cesium gadolinium mercury selenide CsGdHgSe3 [No. 63]; LAK; cell volume 805.0 Å³; number of atoms in the cell 24; volume per atom 33.54 Å³
Hf2TaC3 [P-3m1]; PBEsol; conventional cell volume (Z = 1) 70.46 Å³
potassium strontium plutonium bromide K2SrPuBr6 [No. 14]; r2SCAN+U; unit cell volume 733.2 Å³; number of atoms in the cell 20
AlZnAsS [No. 31]; r2SCAN+rVV10; cell volume V 336.2 Å³; number of atoms in the cell 16
Ni3PS4 [C2]; r2SCAN; conventional cell volume 256.3 Å³; number of atoms in the cell 16
Sc6S2Se [C2/m]; PBEsol; conventional cell volume 345.2 Å³; number of atoms in the cell 18
zinc palladium tantalum oxide Zn7PdTa16O48 [No. 65]; r2SCANh; cell volume 1652 Å³; number of formula units Z 2
cesium indium scandium bromide Cs2InScBr6 [No. 225]; PBE; unit-cell volume 1534 Å³; number of atoms in the cell 40
ZrTiSn intermetallic [No. 189]; r2SCAN+SOC; unit-cell volume (Z = 3) 187.8 Å³; volume per atom 20.87 Å³
LiCr5S8 [Cm]; r2SCAN; volume of the unit cell 526.1 Å³; number of atoms in the cell 28; volume per atom 18.79 Å³
indium gold antimonide InAu2Sb [No. 6]; PBEsol; volume of the conventional unit cell 85.53 Å³; number of formula units Z 1
HfTiZn6 [P-6m2]; r2SCAN; unit cell volume 120.6 Å³; number of atoms in the cell 8
K3CoF6 [P2/m]; r2SCAN+U; unit cell volume 343.4 Å³; number of atoms in the cell 20; volume per atom 17.17 Å³
NiFe intermetallic [No. 166]; MACE-MPA-0 (machine-learned potential); unit cell volume (hexagonal axes, Z = 12) 276.7 Å³
CuHg2InS4 [I-4]; r2SCAN; cell volume V (16 atoms) 376.2 Å³
AlB2-type HfB2 [P6/mmm]; r2SCANh; cell volume 29.58 Å³; number of formula units Z 1
magnesium cadmium telluride MgCdTe2 [No. 26]; SevenNet-0+D3(BJ) (machine-learned potential); unit-cell volume 270.9 Å³; number of formula units Z 2; volume per atom 33.87 Å³
La4In3Ga [R-3m]; HSE06; volume of the unit cell (hexagonal axes) 717.4 Å³; number of formula units Z 3
Ta3N5 [Cmcm]; OFR2; cell volume (Z = 4) 408.3 Å³
InAlSc3YP6 [No. 25]; PBEsol; volume of the conventional unit cell 228.6 Å³; number of atoms in the cell 12
Pb2CdHgSe4 [P3m1]; PET-MAD-S 1.6 (machine-learned potential); volume of the unit cell 271.1 Å³; number of atoms in the cell 8; volume per atom 33.88 Å³
CoIr intermetallic [No. 123]; PBEsol; volume of the conventional unit cell (2 atoms) 24.32 Å³
TaVIr2 [I4/mmm]; SevenNet-l3i5 (machine-learned potential); cell volume V 120.8 Å³; number of formula units Z 2
cubic nickel disulphide; B3LYP; volume of the unit cell (12 atoms) 200.5 Å³
TaAuCu [P-6m2]; SG4; cell volume (3 atoms) 45.36 Å³
GdIr3B2 [P6/mmm]; r2SCAN; unit cell volume (6 atoms) 80.70 Å³; volume per atom 13.45 Å³
lanthanum yttrium phosphide LaY5P6 [No. 12]; PET-MAD-S 1.6 (machine-learned potential); unit cell volume (24 atoms) 571.0 Å³
magnesium titanium oxide Mg6TiO8 [No. 225]; PBEsol+U; cell volume V (Z = 4) 614.2 Å³
titanium(IV) oxide (TiO2) [No. 20]; LDA; cell volume V (Z = 8) 566.1 Å³
strontium calcium magnesium germanide SrCaMg8Ge6 [No. 139]; TM (remark: doubtful: the cell isn't fully relaxed); unit-cell volume 696.1 Å³; number of atoms in the cell 32
BaCa6Mg2 intermetallic [No. 12]; r2SCAN; volume of the unit cell (Z = 2) 729.2 Å³
In3GeBi [No. 11]; r2SCAN; unit cell volume (10 atoms) 268.2 Å³